r2SCAN+rVV10 gives triclinic C20H13ClS (P-1, No. 2) an elastic tensor component C24 of 1.0 GPa, an elastic tensor component C25 of 1.8 GPa, an elastic tensor component C26 of -2.4 GPa, an elastic tensor component C34 of -0.1 GPa, an elastic tensor component C35 of -5.0 GPa and an elastic tensor component C36 of 2.3 GPa.